Calculated properties

At the r2SCAN level, ScMn6As4 (P-6m2, hexagonal) shows a total magnetic moment of 0.81 μB/formula unit.

According to r2SCAN+rVV10, BiTaO4 (C2/c, monoclinic) has a net magnetisation per formula unit of 0.00 μB.

According to r2SCAN, Sr3CaNi2O6 (Cm, monoclinic) has a total spin moment of 0.00 μB per formula unit.

At the PBEsol+SOC level, Ta4TiC2N3 (P3m1) (remark: another spin order may be lower) shows a net magnetic moment of 0.59 μB per formula unit.

At the r2SCANh level, Ga15SbN16 (Im-3m, cubic) shows a net magnetic moment of 0.00 μB/formula unit.

At the LDA level, Sn2VMo2S10 (P-3m1, trigonal) (remark: another spin order may be lower) shows a magnetic moment per formula unit of 1.07 μB.

At the r2SCAN level, Cu5Fe3S6Cl2 (P-4m2, tetragonal) shows a magnetic moment of 0.00 μB/formula unit.

According to PBE, Ba2MnCrO6 (P4/mmm, tetragonal) (remark: not the ground state) has a total spin moment of 5.0 μB per formula unit.

According to PBE+U, Gd2CdP2 (Cmc21, orthorhombic) has a magnetic moment of 0.00 μB per formula unit.

At the SCAN level, Mg3FeSi2O8 (Pmc21, orthorhombic) (remark: other calculations of this phase find no net moment) shows a magnetic moment of 4.00 μB/formula unit.

According to LDA, WCo2Ni (I-4m2, tetragonal) (remark: another spin order may be lower) has a net moment per formula unit of 0.80 μB.

According to r2SCAN, ScTiAs2 (R-3m, rhombohedral) has a total spin moment of 0.42 μB per formula unit.

According to r2SCAN, TlYO3 (R-3, rhombohedral) has a magnetic moment of 0.00 μB per formula unit.

According to r2SCAN, VWB2 (Amm2, orthorhombic) has a total magnetization of 0.00 μB per formula unit.

According to r2SCAN, LiYbPb (P-6m2, hexagonal) has a magnetic moment per formula unit of 0.00 μB.

According to r2SCAN, PdAuSn3Bi3 (R3m, rhombohedral) has a total magnetic moment per formula unit of 0.00 μB.

At the r2SCAN level, Ba4CoRe2O12 (R-3m, rhombohedral) (remark: the magnetic order is undecided) shows a net magnetic moment of 3.00 μB/formula unit.

According to r2SCAN, UZrC2 (I41/amd, tetragonal) has a total spin moment per formula unit of 0.00 μB.

At the r2SCAN level, BaHf2S4 (P2/m, monoclinic) shows a magnetic moment of 0.00 μB/formula unit.

According to SCAN, Co2NiAl (Fm-3m, cubic) (remark: another spin order may be lower) has a magnetic moment per formula unit of 2.99 μB.

According to r2SCAN, KMnGeO4 (P21) has a magnetic moment of 0.00 μB/formula unit.

At the r2SCAN+rVV10 level, ScInGaCrO6 (R3, rhombohedral) (remark: another spin order may be lower) shows a net magnetisation per formula unit of 3.0 μB.

According to PBE, Si2O3(SO4) (C2) has a total magnetic moment of 0.00 μB per formula unit.

According to r2SCAN, RuAuCd2H2 (P4/mmm, tetragonal) has a total magnetic moment of 0.00 μB/formula unit.

At the PBE level, KRh2S2 (I4/mmm, tetragonal) shows a total magnetic moment of 1.13 μB/formula unit.

At the r2SCAN level, NbO2F (R3m, rhombohedral) shows a net moment of 0.00 μB/formula unit.

According to PBE, CuCr4AlS8 (F-43m) (remark: other calculations of this phase find no net moment) has a magnetic moment of 11.99 μB/formula unit.

At the r2SCAN level, ZrZn (Pm-3m, cubic) shows a total magnetic moment per formula unit of 0.00 μB.

According to r2SCAN, MAX-phase V2GeC has a total spin moment of 0.00 μB per formula unit.

At the r2SCAN+U level, Sr2V3O8(OH) (P21/m) shows a magnetic moment per formula unit of 0.00 μB.

According to HSEsol, NaInSe2 (I4/mcm, tetragonal) has a net magnetisation per formula unit of 0.00 μB.

According to rev-vdW-DF2+SOC, Ta3TiV2Cu2 (Pmm2, orthorhombic) (remark: another spin order may be lower) has a magnetic moment of 0.97 μB/formula unit.